Computed values

Q: What does PBEsol on HSE06 bands+SOC give for MoSTe (space group R3m, #160) ((0001)-plane biaxial strain: +2%) (remark: doubtful)?
A: The electron mobility at 300 K (mean over directions) is 77.01 cm²/(V s), the electron mobility at 300 K (in the strained plane, on average) is 115.3 cm²/(V s), the electron mobility at 300 K (normal to the strained plane) is 0.494 cm²/(V s) and the hole mobility at 300 K (normal to the strained plane) is 44.01 cm²/(V s).

Task: estimate the PBEsol on HSE06 bands+SOC result for AlBP₂ (space group R3m, #160) (remark: doubtful).
Answer: electron mobility at 300 K (mean over directions) 541.3 cm²/(V s), electron mobility at 300 K (in the basal plane) 477.8 cm²/(V s), electron mobility at 300 K (along c) 668.3 cm²/(V s), hole mobility at 300 K (mean over directions) 311.2 cm²/(V s), hole mobility at 300 K (in the basal plane) 417.0 cm²/(V s) and hole mobility at 300 K (along c) 99.67 cm²/(V s)